Simulation summary

r2SCAN with HSE06 band edges gives a Sb-for-Ge substitution (Sb_Ge) in Mg2SnGeP4 (space group I-4) an emission width at 300 K (hole capture at charge 0) of 0.28 eV.
r²SCAN predicts that BaCu(CO3)F2 (space group Pbcm) (at 300 kelvin) has a cubic forces at classical thermal displacements percent of harmonic of 15, a four phonon percent of heat carrying phonons scattering of 11 and a tunnelling percent of conductivity of 18.